First-principles data

Calculations on Cs2FeH4 (I4/mmm, #139) with PBEsol+SOC yield a net spin moment of 0.29 μB per atom.
Calculations on Ti2Mn2Pt2AlGe (P-4m2, #115) with optB86b-vdW yield a net spin moment of 0.09 μB per atom.
With rev-vdW-DF2, we obtain for Mn2Cl2BrI (R3m, #160) a net spin moment of 1.67 μB per atom.
With r²SCAN+rVV10, we obtain for Sr3Ga2 (I4/mmm) a net spin moment of 0.00 μB per atom.
With HSE06, we obtain for the Fr2MoOCl5(100) surface (I4mm, #107) (7.3 Å thick film) a net spin moment of 0.11 μB per atom.
With r²SCAN+rVV10, we obtain for YCoGe (Pnma) a net spin moment of 0.00 μB per atom.
With TASK, we obtain for Eu3Bi2 (R-3c) a net spin moment of 4.20 μB per atom.
Calculations on Ni3Pd2Se8 (C2/m, #12) with r²SCAN yield a net spin moment of 0.00 μB per atom.